DFT results

r²SCAN+rVV10 run on Hg3Zn2STe4 (R3m, no. 160) finished: conventional cell volume (hexagonal axes) = 906.1 Å³, number of atoms in the cell = 30, volume per atom = 30.20 Å³